{"formula": "bcc W(110) on top of Mo(110), lattice match 2", "xc": "r2SCAN+rVV10", "work of separation [J/m²]": 6.48, "shortest distance across [Å]": 2.72, "contact potential [eV]": 0.319}
{"formula": "La10Si8O3(10-10) on top of TaC(100)", "xc": "r2SCAN+rVV10", "work of separation [J/m²]": 1.81, "shortest distance across [Å]": 1.96, "contact potential [eV]": -0.54}
{"formula": "Pm-3m ScPt(110) on Fddd TiGe2(111)", "xc": "r2SCAN+rVV10", "work of separation [J/m²]": 2.19, "shortest distance across [Å]": 2.51, "contact potential [eV]": -0.76}
{"formula": "Pnma GeS(100) on Pbcn AlTaO4(010), fit 2", "xc": "r2SCAN+rVV10", "work of separation [J/m²]": 0.468, "shortest distance across [Å]": 2.07, "interface dipole [eV]": 0.186}
{"formula": "RhSi(100) on top of Sr4As2O(001)", "xc": "r2SCAN+rVV10", "remark": "this method failed a lab check: work of separation", "work of separation [J/m²]": 1.51}
{"formula": "Ta-ended tungsten carbide-structured TaN(10−11) with a NiAl(110) overlayer", "xc": "r2SCAN+rVV10", "work of separation [J/m²]": 3.53, "work of adhesion (at most twice the metal's surface energy) [J/m²]": 3.53, "contact angle [degrees]": 40, "spacing [Å]": 2.31}
{"formula": "ZnSiAs2(110) on top of CuGaSe2(110)", "xc": "r2SCAN+rVV10", "work of separation [J/m²]": 1.45, "shortest distance across [Å]": 2.35, "interface dipole [eV]": 0.05}
{"formula": "NdMg2(110) on top of HfPdSn(110)", "xc": "r2SCAN+rVV10", "remark": "this method failed a lab check: work of separation", "work of separation [J/m²]": 2.53}
{"formula": "Fe4N(111) on top of Tl(0001)", "xc": "r2SCAN+rVV10", "work of separation [J/m²]": 2.02, "shortest distance across [Å]": 2.70, "contact potential [eV]": 1.06}
{"formula": "Sb2S3(100) on top of Sb2Se3(100)", "xc": "r2SCAN+rVV10", "work of separation [J/m²]": 0.428, "shortest distance across [Å]": 3.49, "interface dipole [eV]": 0.117}
{"formula": "Fm-3m Pt(100) on C2221 BaNb2O6(021)", "xc": "r2SCAN+rVV10", "remark": "this method failed a lab check: work of separation", "work of separation [J/m²]": 0.83}
{"formula": "Ir(100) on top of Cu2ZnGeTe4(001)", "xc": "r2SCAN+rVV10", "remark": "this method failed a lab check: work of separation", "work of separation [J/m²]": 2.82}
{"formula": "Ti(0001) on top of GaSb(110)", "xc": "r2SCAN+rVV10", "remark": "this method failed a lab check: work of separation", "work of separation [J/m²]": 2.56}
{"formula": "PdCoO2(01-12) on top of RhTe(10-10)", "xc": "r2SCAN+rVV10", "work of separation [J/m²]": 0.812, "shortest distance across [Å]": 2.52, "contact potential [eV]": 0.319}
{"formula": "Al(100) on top of NaI(110), lattice match 4", "xc": "r2SCAN+rVV10", "remark": "this method failed a lab check: work of separation", "work of separation [J/m²]": 0.291}
{"formula": "P42/mnm MgF2(100) on Fm-3m PrN(100)", "xc": "r2SCAN+rVV10", "work of separation [J/m²]": 0.40, "shortest distance across [Å]": 2.68, "interface dipole [eV]": 0.09}